First-principles data

formula, space group, case, method, remark, result
In₃PdSr, #107, -, DFT-r2SCAN, -, unscreened Drude ħω_p 5.71 eV; lowest of the three principal unscreened plasma energies 5.50 eV; lowest plasmon energy 10.84 eV; −ε_1/ε_2 at 633 nm 1.2; percentage of solar radiation absorbed by an opaque slab 33 %; visible transmittance T_vis at a film thickness of 10 nm 41 %
Al₁₄Ca₁₁O₃₂, #5, "Al vacancy (V_{Al}), site 2a at 0 0.74 0, in the growth that favours it most", r2SCAN with HSE06 band edges, further charges may be stable, defect formation energy E^f for a mid-gap Fermi level 5.86 eV
CsAtO₃, #160, -, r2SCAN shifted to the HSE06 gap, -, lowest photon energy with direct absorption coefficient α_dir ≥ 1 μm⁻¹ 3.24 eV; calculated onset–gap separation (E_onset − E_gap) 0.01 eV; lowest photon energy with direct absorption coefficient α_dir ≥ 10 μm⁻¹ 3.80 eV; 589 nm absorption coefficient due to k-conserving transitions 0.00 per μm; theoretical maximum power conversion efficiency of a 0.5 μm thick solar cell from direct absorption 2.6 %
Suzuki phase CdNa₆Cl₈, -, Cl interstitial (Clᵢ), r2SCAN with HSE06 band edges, -, "zero-phonon line for electron capture in charge state 0 3.11 eV; lattice relaxation energy for electron capture by the 0 charge state 1.38 eV; vertical emission energy for radiative electron capture by the 0 state 1.72 eV; PL FWHM (300 K, electron capture, initial charge 0) 0.65 eV"